First-principles data

1. C5H9N2O8Sm in No. 20: r2SCAN+rVV10 conventional cell volume 1062 Å³, number of formula units Z 4, volume per atom 10.62 Å³
2. Au2Sn in No. 225: BLYP conventional cell volume 301.5 Å³, number of atoms in the cell 12
3. CaSnTe2 in No. 166: PET-MAD-S 1.6 (machine-learned potential) conventional cell volume (hexagonal axes) 392.7 Å³, number of atoms in the cell 12
4. CoPd in P-3m1: PBE conventional cell volume (Z = 2) 53.28 Å³
5. Sr8RhZr7O24 in No. 2: r2SCAN0 conventional cell volume 538.0 Å³, number of formula units Z 1
6. ScMo2Fe9 in No. 166: r2SCAN conventional cell volume (hexagonal axes) 477.0 Å³, number of formula units Z 3
7. Hf2Zr2WC5 in P63/mmc: r2SCAN conventional cell volume 243.2 Å³, number of formula units Z 2
8. Hf3Te2SH3Br3 in No. 8: r2SCAN+D3(BJ) conventional cell volume (24 atoms) 481.9 Å³, volume per atom 20.08 Å³